Calculated properties

AuAgIn2 intermetallic in P3m1, pressurized to 2 GPa by TPSS (remark: doubtful) => mean magnitude of the group velocity on the Fermi surface 9.596 10⁵ m/s
Ca2PdRh intermetallic in Fm-3m, lattice parameters set to Ca2PdAu values by revTPSS (remark: doubtful) => mean magnitude of the group velocity on the Fermi surface 6.698 10⁵ m/s
ZrS (zirconium monosulfide) in P4/nmm, biaxial ε∥ = -1.6%, (110) plane by HSE (remark: doubtful) => mean magnitude of the group velocity on the Fermi surface 5.381 10⁵ m/s
Sc2RuPt in P4/mmm by WC (remark: doubtful) => mean magnitude of the group velocity on the Fermi surface 5.048 10⁵ m/s
CdRh2Zn in Fm-3m by HISS (remark: doubtful) => mean magnitude of the group velocity on the Fermi surface 8.672 10⁵ m/s
NbAg2 intermetallic in Immm by revTPSS (remark: doubtful) => mean magnitude of the group velocity on the Fermi surface 3.336 10⁵ m/s
Sn2CuIn intermetallic in P4/mmm by HSE03 (remark: doubtful) => mean magnitude of the group velocity on the Fermi surface 11.03 10⁵ m/s
CuAg in Pmma by rSCAN (remark: doubtful) => mean magnitude of the group velocity on the Fermi surface 10.07 10⁵ m/s
Pd2In in R3m by HSE (remark: doubtful) => mean magnitude of the group velocity on the Fermi surface 8.345 10⁵ m/s
ZrTiAu intermetallic in I4mm, lattice parameters set to ZrTiPd values by GGA-PBEsol => mean magnitude of the group velocity on the Fermi surface 3.047 10⁵ m/s, directionally averaged bare plasma frequency 3.577 eV, in-plane Drude plasma frequency 3.598 eV, ħω_p,c 3.535 eV, orientation-averaged ρλ product 18.07 10⁻¹⁶ Ω m², ab-plane ρ × λ 17.89 10⁻¹⁶ Ω m²
L12-ordered Cu3Ag by OFR2 (remark: doubtful) => mean magnitude of the group velocity on the Fermi surface 8.520 10⁵ m/s
Sc2IrPt intermetallic in P4/mmm by HSE => mean magnitude of the group velocity on the Fermi surface 7.686 10⁵ m/s